Crystal & Space group & Method & Remark & Result \\
\hline
Ba2 Ir3 & Cmce & r²SCAN & - & colour CIELAB (L*) 78; colour CIELAB (a*) 0.00; colour CIELAB (b*) 0.00; colour CIELAB (C*) 0.00 \\
Ge/AlAs0.9375Sb0.0625 on Ge(110) & - & HSE06 + spin-orbit coupling & this method failed a lab check: barrier for electrons & electron barrier from the first layer into the second -0.033 eV \\
Al8 Pd2 Zn1 & C2/m & r²SCAN & - & shear modulus 58.0 GPa; Young's modulus 148 GPa; Poisson ratio 0.28; density 4.73 g/cm³; hydrostatic bulk modulus 109 GPa; universal anisotropy index 0.30 \\
RbNa2MoF6 & Pnnm & r2SCAN+U & - & magnetisation 0.22 T \\